formula, space group, functional, conduction-band effective mass [m0]
K₂Fe(TeO₄)₂·2H₂O, #2, r2SCAN+U, 0.66
Bi₂NiO₆Zr, #14, r2SCAN+U, 0.98
CoReF6, R-3, r2SCAN+U, 10.00
FeO₃Sr, #11, r2SCAN+U, 1.10